{"formula": "TiTa2Mo3", "sg": "Cmm2", "xc": "EAM (force field)", "unit-cell volume [Å³]": 200.1, "number of atoms in the cell": 12, "volume per atom [Å³]": 16.67}
{"formula": "L12 NbCo3", "sg": "Pm-3m", "xc": "r²SCAN", "unit-cell volume (Z = 1) [Å³]": 47.52}
{"formula": "Cu3Ir4O12", "sg": "Im-3", "xc": "r²SCAN", "unit-cell volume (38 atoms) [Å³]": 400.5, "volume per atom [Å³]": 10.54}
{"formula": "GeYSbS4", "sg": "I-4m2", "xc": "GGA-PBEsol", "unit-cell volume [Å³]": 315.3, "number of formula units Z": 2}
{"formula": "Ti4CuInC2", "sg": "P-6m2", "xc": "r²SCAN", "unit-cell volume (8 atoms) [Å³]": 111.8}
{"formula": "GeSi2N4", "sg": "Pm", "xc": "GFN1-xTB (tight binding)", "unit-cell volume [Å³]": 165.4, "number of formula units Z": 2}
{"formula": "InSnTe3", "sg": "P-31m", "xc": "r²SCAN+D3(BJ)", "unit-cell volume [Å³]": 345.3, "number of formula units Z": 2}
{"formula": "RaY2Si2S8", "sg": "Cc", "xc": "r²SCAN", "unit-cell volume (Z = 4) [Å³]": 1265}
{"formula": "Sr2Mg2PdPtSi4", "sg": "C222", "xc": "PET-OMat-S (machine-learned potential)", "unit-cell volume (Z = 2) [Å³]": 396.6}
{"formula": "TaAg2In", "sg": "P4mm", "xc": "MS1", "unit-cell volume (4 atoms) [Å³]": 71.85, "volume per atom [Å³]": 17.96}
{"formula": "LaIr3", "sg": "R-3m", "xc": "MACE-MPA-0 (a learned potential that was trained on PBE), at its own relaxed structure and not DFT's", "unit-cell volume (hexagonal axes, 36 atoms) [Å³]": 681.8}
{"formula": "famatinite-type Cu3SbSe4", "xc": "r²SCAN", "unit-cell volume (Z = 2) [Å³]": 362.2, "volume per atom [Å³]": 22.63}
{"formula": "C12H10O4", "sg": "P-1", "xc": "r²SCAN+rVV10", "unit-cell volume (Z = 2) [Å³]": 469.6}
{"formula": "Mg3TlN", "sg": "Pm-3m", "xc": "r²SCAN", "unit-cell volume [Å³]": 82.43, "number of atoms in the cell": 5}
{"formula": "SrLaVO4", "sg": "Cmcm", "xc": "MACE-MPA-0 (machine-learned potential)", "unit-cell volume [Å³]": 390.4, "number of formula units Z": 4}
{"formula": "HgZn4Te5", "sg": "R3m", "xc": "PET-OMAD-S (machine-learned potential)", "unit-cell volume (hexagonal axes, 30 atoms) [Å³]": 878.2}
{"formula": "Hf2Zn", "sg": "I4/mmm", "xc": "LDA", "unit-cell volume [Å³]": 108.8, "number of atoms in the cell": 6}
{"formula": "ScSbSe2Te", "sg": "R3m", "xc": "LDA", "unit-cell volume (hexagonal axes) [Å³]": 386.4, "number of atoms in the cell": 15}
{"formula": "Ba2NiGe", "sg": "Cm", "xc": "GGA-PBEsol", "unit-cell volume (8 atoms) [Å³]": 273.5}
{"formula": "IF5", "sg": "Cmc21", "xc": "r²SCAN+D3(BJ)", "remark": "doubtful: two programs disagree under rev-vdW-DF2", "unit-cell volume [Å³]": 373.7, "number of atoms in the cell": 24}
{"formula": "Ca2ZnGe", "sg": "Fm-3m", "xc": "mBEEF", "unit-cell volume (Z = 4) [Å³]": 394.4}
{"formula": "FeCoSe", "sg": "P-3m1", "xc": "LDA", "unit-cell volume [Å³]": 85.88, "number of formula units Z": 2}
{"formula": "ScZrN2", "sg": "P4/mmm", "xc": "HSE06", "unit-cell volume [Å³]": 46.23, "number of atoms in the cell": 4}
{"formula": "BaPtSb", "sg": "P-6m2", "xc": "r²SCAN", "unit-cell volume [Å³]": 89.55, "number of formula units Z": 1}
{"formula": "In2PAs", "sg": "I-42d", "xc": "PET-MAD-S 1.6 (machine-learned potential)", "unit-cell volume [Å³]": 432.4, "number of atoms in the cell": 16}
{"formula": "HfTi2Nb5Se12", "sg": "P321", "xc": "r²SCAN+rVV10", "unit-cell volume [Å³]": 412.0, "number of atoms in the cell": 20}
{"formula": "LaCuAl6", "sg": "P4/mmm", "xc": "r²SCAN", "unit-cell volume (8 atoms) [Å³]": 153.0}
{"formula": "MnTe", "sg": "P4/nmm", "xc": "r²SCAN+rVV10", "unit-cell volume (Z = 2) [Å³]": 115.1}
{"formula": "BaPt2P3", "sg": "P21/c", "xc": "GGA-PBEsol", "unit-cell volume (Z = 4) [Å³]": 532.0, "volume per atom [Å³]": 22.17}
{"formula": "Ti2RuRh", "sg": "Fm-3m", "xc": "r²SCAN", "unit-cell volume (Z = 4) [Å³]": 232.6, "volume per atom [Å³]": 14.54}
{"formula": "Nb5Cr", "sg": "Cmmm", "xc": "HSEsol", "unit-cell volume (Z = 2) [Å³]": 197.2}
{"formula": "WMnAl", "sg": "I4mm", "xc": "TM", "unit-cell volume [Å³]": 79.94, "number of atoms in the cell": 6}